Within DFT (r2SCAN), Sr3Ni4Ge4 (I-43m) is found to have an interband ε2 (3 eV) of 9.0 and an interband ε2 (5 eV) of 7.0. Mo3Rh2Ir3 (Immm) was studied in DFT (r2SCAN), where its unscreened plasma energy of free electrons equals 5.77 eV, its least unscreened plasma energy over polarisations equals 4.91 eV, its plasmonic quality −ε1/ε2 at 633 nm equals 0.15, its sunlight absorbed by an opaque piece equals 29 %, its daylight through a 10 nm film equals 8 % and its width of hyperbolic range equals 0.00 eV.